4H-zinc sulfide, +0.5% equibiaxial strain in (11-20) | Stillinger-Weber (force field) | E(ε) − E(0) 0.299 meV per atom | mean biaxial stress (tension positive) 0.477 GPa
Pt3Al in Pm-3m, no. 221, -1.5% axial strain in the [111] direction | MACE-MPA-0 (machine-learned potential) | E(ε) − E(0) 3.243 meV per atom | stress along the uniaxial loading direction (positive for tension) -4.605 GPa
Zr3Au2In in P4/mmm, no. 123, +1% axial strain in the [001] direction | DFT (r2SCAN) (remark: doubtful) | E(ε) − E(0) 0.786 meV per atom
Ba2CdTeO6 in R-3, no. 148, +1.2% equibiaxial strain in (0001) | SevenNet-0+D3(BJ) (machine-learned potential) | E(ε) − E(0) 2.316 meV per atom | mean biaxial stress (tension positive) 2.064 GPa
GeBiSbTe4, sheet, +3.6% biaxial strain in its plane | PET-MAD-S 1.6 (machine-learned potential) | E(ε) − E(0) 14.09 meV per atom | average in-plane stress σ2D (+ tensile, − compressive) 2.576 N/m
RbTaSCl4 in C2, +1% biaxial strain in the (010) plane | DFT (PBEsol) | E(ε) − E(0) 0.302 meV per atom | mean biaxial stress (tension positive) 0.175 GPa
Hf3NbCN3 in Amm2, no. 38, (001)-plane biaxial strain: -1.5%, cell clamped out of plane | PET-OMAD-S (machine-learned potential) | E(ε) − E(0) 11.28 meV per atom | mean biaxial stress (tension positive) -10.95 GPa
cubic Laves phase YCo2, (111)-plane biaxial strain: +1.6%, cell clamped out of plane | MACE-MPA-0 (machine-learned potential) | E(ε) − E(0) 5.890 meV per atom | mean biaxial stress (tension positive) 3.715 GPa